DFT results

compound, space group, theory, result
ZnFeP2O7, P-1, r2SCAN+U, unit cell volume 244.0 Å³; number of formula units Z 2
MoWPt4, "Pmmn, no. 59", r²SCAN, cell volume 182.2 Å³; number of atoms in the cell 12
CsCl-type iron monoaluminide, -, LDA, unit cell volume (Z = 1) 22.32 Å³
Hf5ZrN6, P-62m, PET-MAD-S 1.6 (machine-learned potential), unit-cell volume 139.2 Å³; number of formula units Z 1